DFT results

Q: What does r²SCAN+rVV10 give for CaMg2Bi2 (P-3m1)?
A: The Bader partial charge averaged over Ca sites is 1.43 e, the Bader partial charge averaged over Mg sites is 1.53 e and the Bader partial charge averaged over Bi sites is -2.24 e.

Q: What does r2SCAN give for La2RhZn16 (R3m)?
A: The Bader partial charge averaged over La sites is 1.41 e, the Bader partial charge averaged over Rh sites is -0.79 e and the Bader partial charge averaged over Zn sites is -0.13 e.

Q: What does r²SCAN+rVV10 give for Ag2Pb2US6 (C2/m)?
A: The Bader partial charge averaged over Ag sites is 0.44 e, the Bader partial charge averaged over Pb sites is 1.12 e, the Bader partial charge averaged over U sites is 2.14 e and the Bader partial charge averaged over S sites is -0.88 e.

Task: estimate the r2SCAN result for Ti2PdAs2 (P63/mmc).
Answer: Bader partial charge averaged over Ti sites 1.44 e, Bader partial charge averaged over Pd sites -0.72 e and Bader partial charge averaged over As sites -1.08 e

Task: estimate the r2SCAN result for Ta3Ru4Zn (Pmmm).
Answer: Bader partial charge averaged over Ta sites 1.30 e, Bader partial charge averaged over Ru sites -1.05 e and Bader partial charge averaged over Zn sites 0.28 e

Q: What does r2SCAN give for MoPdPt4 (C2/m)?
A: The Bader partial charge averaged over Mo sites is 1.24 e, the Bader partial charge averaged over Pd sites is 0.03 e and the Bader partial charge averaged over Pt sites is -0.32 e.

Task: estimate the r²SCAN+rVV10 result for SmYbSe3 (Cmcm).
Answer: Bader partial charge averaged over Sm sites 1.87 e, Bader partial charge averaged over Yb sites 1.74 e and Bader partial charge averaged over Se sites -1.20 e

Q: What does r²SCAN+rVV10 give for C22H27Cl2NPb (C2)?
A: The Bader partial charge averaged over N sites is -1.06 e, the Bader partial charge averaged over H sites is 0.07 e, the Bader partial charge averaged over Pb sites is 1.35 e, the Bader partial charge averaged over C sites is -0.04 e and the Bader partial charge averaged over Cl sites is -0.73 e.

Q: What does r2SCAN give for MgAg5Al2 (I4/mmm)?
A: The Bader partial charge averaged over Mg sites is 1.59 e, the Bader partial charge averaged over Ag sites is -0.70 e and the Bader partial charge averaged over Al sites is 0.97 e.

Task: estimate the r2SCAN result for Sc3TaFe8 (P3m1).
Answer: Bader partial charge averaged over Sc sites 1.44 e, Bader partial charge averaged over Ta sites 0.62 e and Bader partial charge averaged over Fe sites -0.62 e

Task: estimate the r²SCAN+rVV10 result for C18H38N4O8 (P-1).
Answer: Bader partial charge averaged over C sites 0.43 e, Bader partial charge averaged over H sites 0.20 e, Bader partial charge averaged over O sites -1.28 e and Bader partial charge averaged over N sites -1.26 e

Q: What does r2SCAN give for Rb2K6Hg3O (C2/m)?
A: The Bader partial charge averaged over Rb sites is 0.50 e, the Bader partial charge averaged over K sites is 0.61 e, the Bader partial charge averaged over Hg sites is -1.04 e and the Bader partial charge averaged over O sites is -1.53 e.

Task: estimate the r2SCAN result for MgNi6Ga6 (Immm).
Answer: Bader partial charge averaged over Mg sites 1.64 e, Bader partial charge averaged over Ni sites -0.39 e and Bader partial charge averaged over Ga sites 0.12 e

Q: What does r2SCAN give for Mg3MnCo8 (R3m)?
A: The Bader partial charge averaged over Mg sites is 1.59 e, the Bader partial charge averaged over Mn sites is 0.46 e and the Bader partial charge averaged over Co sites is -0.65 e.

Q: What does r²SCAN+rVV10 give for La7AsP5 (Cmcm)?
A: The Bader partial charge averaged over La sites is 1.54 e, the Bader partial charge averaged over As sites is -1.81 e and the Bader partial charge averaged over P sites is -1.79 e.

Q: What does r2SCAN give for erlichmanite (OsS2)?
A: The Bader partial charge averaged over Os sites is 0.73 e and the Bader partial charge averaged over S sites is -0.37 e.